Calculated properties

1. single-layer ZrS<sub>2</sub> in contact with ZrN(100): r2SCAN+rVV10 unrelaxed work of separation 1.957 J/m², spacing 2.648 Å, work function of the contact 2.166 eV, change of vacuum level on adding the sheet 3.034 eV
2. monolayer MoTe2 on Cr(110): r2SCAN+rVV10 unrelaxed work of separation 1.654 J/m², spacing 2.459 Å, work function of the contact 4.916 eV, change of vacuum level on adding the sheet -0.584 eV
3. single-layer InSe in contact with HfTe<sub>2</sub>: r2SCAN+rVV10 unrelaxed work of separation 0.264 J/m², spacing 3.32 Å, work function of the contact 4.88 eV, change of vacuum level on adding the sheet 0.0136 eV
4. single-layer WSSe (S side down) in contact with ZrSiTe: r2SCAN+rVV10 unrelaxed work of separation 0.289 J/m², spacing 3.498 Å, work function of the contact 4.907 eV, change of vacuum level on adding the sheet -0.643 eV
5. single-layer ZrS<sub>3</sub> in contact with Au(110): r2SCAN+rVV10 unrelaxed work of separation 0.711 J/m², spacing 2.60 Å, work function of the contact 4.99 eV, change of vacuum level on adding the sheet -0.255 eV
6. single-layer PtS<sub>2</sub> in contact with Pd(100): r2SCAN+rVV10 unrelaxed work of separation 1.90 J/m², spacing 2.03 Å, work function of the contact 5.17 eV, change of vacuum level on adding the sheet 0.228 eV
7. monolayer ZrS2 on ZrSiTe: r2SCAN+rVV10 unrelaxed work of separation 0.260 J/m², spacing 3.436 Å, work function of the contact 4.902 eV, change of vacuum level on adding the sheet 0.433 eV
8. single-layer MoSe<sub>2</sub> in contact with RhTe<sub>2</sub>: r2SCAN+rVV10 unrelaxed work of separation 0.330 J/m², spacing 3.39 Å, work function of the contact 5.18 eV, change of vacuum level on adding the sheet -0.343 eV
9. single-layer ZrSe<sub>2</sub> in contact with TiSe<sub>2</sub>: r2SCAN+rVV10 unrelaxed work of separation 0.253 J/m², spacing 3.37 Å, work function of the contact 5.51 eV, change of vacuum level on adding the sheet -0.0131 eV
10. single-layer GeSe in contact with Ir(110): r2SCAN+rVV10 (remark: the sheet didn't stay whole) unrelaxed work of separation 4.88 J/m², work function of the contact 4.84 eV
11. single-layer ZrS<sub>2</sub> in contact with 1T-TaS<sub>2</sub>: r2SCAN+rVV10 unrelaxed work of separation 0.259 J/m², spacing 3.233 Å, work function of the contact 5.191 eV, change of vacuum level on adding the sheet 0.185 eV
12. single-layer MoSe<sub>2</sub> in contact with Pt(111): r2SCAN+rVV10 unrelaxed work of separation 1.05 J/m², spacing 2.55 Å, work function of the contact 5.86 eV, change of vacuum level on adding the sheet -1.04 eV